DFT results

tetragonal Ca₂Zn₃S₄Se (#119); AM05; unit cell volume (Z = 2): 477.8 Å³
rhombohedral ScPdCu₃Ni (#160); r²SCAN; unit cell volume (hexagonal axes): 238.2 Å³; number of formula units Z: 3
Hf2VS2Se3Te (Cm); optPBE-vdW; unit cell volume (18 atoms): 442.6 Å³; volume per atom: 24.59 Å³
orthorhombic Y₅Co₅Ga (#63); r²SCAN; unit cell volume (Z = 4): 872.1 Å³; volume per atom: 19.82 Å³
orthorhombic Gd-211 (BaGd₂CuO₅) (#62); r²SCAN; unit cell volume (Z = 4): 508.7 Å³
Zn3TlInSe6 (R3); r²SCAN; unit cell volume (hexagonal axes, 33 atoms): 853.3 Å³
Rb4Al3In3 (Imm2); MACE-MPA-0 (machine-learned potential); unit cell volume: 728.1 Å³; number of formula units Z: 2; volume per atom: 36.40 Å³
YZr3B8 (P6/mmm); PBEsol; unit cell volume: 125.7 Å³; number of formula units Z: 1
orthorhombic RbSbClF₅ (#63); r²SCAN; unit cell volume (Z = 4): 635.2 Å³
cubic Li₂PdIn (#216); vdW-DF-cx; unit cell volume (Z = 4): 260.6 Å³; volume per atom: 16.29 Å³
triclinic CsTa₈Te₁₂ (#2); r²SCAN+rVV10; unit cell volume: 743.0 Å³; number of atoms in the cell: 21
hexagonal elemental rhodium (Rh) (#194); r²SCAN; unit cell volume: 54.96 Å³; number of atoms in the cell: 4; volume per atom: 13.74 Å³